K₃Li₂Ti₂F₁₁ in Immm / r2SCAN+U / volume per atom 14.2 Å3/atom